DFT results

We ran r2SCAN meta-GGA on Nb2Ru3Sn (Cmmm) and found that its unscreened plasma energy of free electrons is 4.04 eV, its least unscreened plasma energy over polarisations is 2.44 eV, its lowest plasmon is 12.46 eV, its sunlight absorbed by an opaque piece is 43 %, its daylight through a 10 nm film is 11 % and its width of hyperbolic range is 0.00 eV.
When Nb3SnB2 (P63/mmc) is calculated with r2SCAN meta-GGA, the unscreened plasma energy of free electrons is 4.11 eV, the least unscreened plasma energy over polarisations is 3.14 eV, the lowest plasmon is 19.64 eV, the sunlight absorbed by an opaque piece is 47 %, the daylight through a 10 nm film is 22 % and the width of hyperbolic range is 0.00 eV.
When HfTiSnC (P-3m1) is calculated with r2SCAN meta-GGA, the unscreened plasma energy of free electrons is 4.50 eV, the least unscreened plasma energy over polarisations is 2.81 eV, the lowest plasmon is 16.81 eV, the sunlight absorbed by an opaque piece is 47 %, the daylight through a 10 nm film is 26 % and the width of hyperbolic range is 0.00 eV.
We ran r2SCAN meta-GGA on VCoRuSi (F-43m) and found that its unscreened plasma energy of free electrons is 1.62 eV, its lowest plasmon is 20.76 eV, its sunlight absorbed by an opaque piece is 48 %, its daylight through a 10 nm film is 15 % and its mean interband ε2 from 800 to 2500 nm is 23.
We ran r2SCAN meta-GGA on HfRh₆Zr₅ (C2/m) and found that its unscreened plasma energy of free electrons is 3.71 eV, its least unscreened plasma energy over polarisations is 2.51 eV, its lowest plasmon is 12.29 eV, its sunlight absorbed by an opaque piece is 44 %, its daylight through a 10 nm film is 24 % and its width of hyperbolic range is 0.00 eV.
When Al₄Ge₂RuSc₂ (I4/mmm) is calculated with r2SCAN meta-GGA, the unscreened plasma energy of free electrons is 3.58 eV, the least unscreened plasma energy over polarisations is 3.16 eV, the lowest plasmon is 16.40 eV, the sunlight absorbed by an opaque piece is 50 %, the daylight through a 10 nm film is 28 % and the width of hyperbolic range is 0.00 eV.
When Au₄LaPd₈ (I4/mmm) is calculated with r2SCAN meta-GGA, the unscreened plasma energy of free electrons is 3.55 eV, the least unscreened plasma energy over polarisations is 3.30 eV, the lowest plasmon is 7.32 eV, the plasmonic quality −ε1/ε2 at 633 nm is 0.03, the sunlight absorbed by an opaque piece is 40 % and the daylight through a 10 nm film is 23 %.
We ran r2SCAN meta-GGA on Ni3Sn-type Al₃La and found that its unscreened plasma energy of free electrons is 3.58 eV, its least unscreened plasma energy over polarisations is 2.70 eV, its lowest plasmon is 13.32 eV, its plasmonic quality −ε1/ε2 at 633 nm is 0.12, its sunlight absorbed by an opaque piece is 38 % and its daylight through a 10 nm film is 16 %.